DFT results

We ran r2SCAN with HSE06 band edges on antisite Ca on the Bi sublattice in Ca2BiVO6 in Cmc2_1, No. 36 and found that its (0/-1) thermodynamic transition level above the valence band edge is 1.07 eV and its (0/-1) thermodynamic transition level below the conduction band edge is 3.13 eV. We ran r2SCAN+rVV10 with HSE06 band edges on cubic AlP(110) covered by tetragonal InGaSb2(100) [zincblende (110)] and found that its VBM of InGaSb2 relative to AlP is 1.20 eV and its CBM of InGaSb2 relative to AlP is -0.955 eV. We ran r2SCAN+rVV10 on C4H4MnN8O2 in P2_1/c, No. 14 and found that its mean local plus induced spin moment per Mn atom is 5 Bohr magnetons. We ran r2SCAN+D3(BJ) on Ta3ReS8 in P-6m2 (+3% biaxial strain in the (0001) plane) and found that its density of states within about 0.4 eV of the Fermi energy is 0.586 states/eV per atom, its energy relative to the unstrained structure is 28.48 meV atom⁻¹ and its half-trace of the in-plane stress tensor (compression negative) is 7.726 GPa. We ran r2SCAN+SOC on free holes in BiGaCl4 in C2/c, No. 15 and found that its thermopower at 300 K for a doping level of 1e+18 cm⁻³ is 649 uV/K, its thermopower at 300 K for a doping level of 1e+19 cm⁻³ is 451 uV/K, its thermopower at 300 K for a doping level of 1e+20 cm⁻³ is 264 uV/K and its thermopower at 300 K for a doping level of 1e+21 cm⁻³ is 114 uV/K. We ran r2SCAN on Si on In's site next to interstitial H in bixbyite In2O3 in Ia-3 and found that its complex binding energy (energy released on pairing) for Si(In)^+1 + H(i)^+1 -> (Si(In)–H(i))^+2 is 0.22 eV. We ran PET-MAD-S 1.6 (machine-learned potential) on Pb4SnSe5 in C2/m, No. 12 and found that its lowest ω_opt(Γ) (< 0 if imaginary) is 29.02 cm^-1. We ran HSE06+SOC on electron transport in Y2Si(PO4)2(P2O7) in P2_12_12, No. 18 and found that its thermopower at 900 K for a doping level of 1e+18 cm⁻³ is -558 uV/K, its thermopower at 900 K for a doping level of 1e+19 cm⁻³ is -361 uV/K and its thermopower at 900 K for a doping level of 1e+20 cm⁻³ is -176 uV/K. When Hf2AlN in R-3m is calculated with PBEsol, the mass per unit volume is 10.67 g/cm3, the mean nearest-neighbour distance is 2.403 Å, the lattice parameter a is 3.160 Å, the c-axis lattice parameter is 21.49 Å and the mean bond length between the Hf site and its 3 nearest neighbours is 2.221 Å. We ran r2SCANh on SrCu2O2 in I4_1/amd, No. 141 and found that its magnetic moment per atom is 0.0 Bohr magnetons per atom. We ran r2SCAN+rVV10 on BiAuCl6 in P-1 and found that its hull distance is 0.0 meV atom⁻¹, its cohesive energy Ec is 2.66 eV/atom, its mass per unit volume is 4.86 g/cm3 and its formation energy with SOC is -0.830 eV/atom. We ran r2SCAN+U on V(BF4)2 in C2/c and found that its hull distance is 0.0 meV atom⁻¹ and its mass per unit volume is 2.42 g/cm3.